PET-OMAD-S (machine-learned potential) gives SrCaCd2P3 [Cm] a unit cell volume (28 atoms) of 632.1 Å³ and a volume per atom of 22.58 Å³.

rev-vdW-DF2 predicts that TaSbI [P3m1] has a cell volume V (3 atoms) of 83.97 Å³ and a volume per atom of 27.99 Å³.